First-principles data

r2SCAN+D3(BJ)+SOC gives monoclinic TaAl5 (space group Cm, no. 8) a cell volume V of 190.1 Å³ and a number of atoms in the cell of 12.

DFT (PBE) gives rhombohedral NaFeF3 (space group R-3, no. 148) a cell volume V (hexagonal axes, 30 atoms) of 408.0 Å³.

PBE0 gives orthorhombic Ba3GeS5 (space group Pnma, no. 62) a cell volume V (Z = 4) of 1005 Å³ and a volume per atom of 27.92 Å³.

GFN1-xTB (tight binding) predicts that trigonal In6As5P (space group P31m, no. 157) has a cell volume V of 333.4 Å³ and a number of atoms in the cell of 12.

MACE-MPA-0 (machine-learned potential) predicts that monoclinic CuNiV2O7 (space group Cc, no. 9) has a cell volume V (44 atoms) of 611.1 Å³.

r2SCAN+U+rVV10 predicts that monoclinic Fe(OH)3·H2O (space group Pc, no. 7) has a cell volume V of 148.6 Å³ and a number of formula units Z of 2.

DFT (PBE) predicts that Heusler MnCo2Si (space group Fm-3m, no. 225) has a cell volume V (16 atoms) of 179.4 Å³.

GFN1-xTB (tight binding) gives monoclinic ordered Ge0.25Sn0.75 (space group P2/m, no. 10) a cell volume V (8 atoms) of 248.9 Å³.

PBEsol+D3 gives monoclinic Cd6TeS5 (space group Cm, no. 8) a cell volume V (24 atoms) of 578.4 Å³ and a volume per atom of 24.10 Å³.

DFT (r2SCAN) gives MgHf12InGe4C6 (space group P-6) a cell volume V (Z = 1) of 394.8 Å³.

r2SCAN+D4 gives IrOF4 (space group I4/m) a cell volume V of 153.7 Å³ and a number of atoms in the cell of 12.

PET-MAD-S 1.6 (machine-learned potential) predicts that rhombohedral AuPd4Sb (space group R-3m, no. 166) has a cell volume V (hexagonal axes) of 343.9 Å³ and a number of formula units Z of 3.

DFT (PBE) gives olivine-type LiNiPO4 a cell volume V of 282.8 Å³, a number of formula units Z of 4 and a volume per atom of 10.10 Å³.

SG4 predicts that rhombohedral Ca3Ni8In (space group R3m, no. 160) has a cell volume V (hexagonal axes) of 518.5 Å³ and a number of formula units Z of 3.

DFT (r2SCAN) gives Li2BeH4 (space group I41/a) a cell volume V of 279.4 Å³, a number of atoms in the cell of 28 and a volume per atom of 9.980 Å³.

DFT (r2SCAN) gives monoclinic BaHfSiO5 (space group C2/c, no. 15) a cell volume V (32 atoms) of 454.7 Å³ and a volume per atom of 14.21 Å³.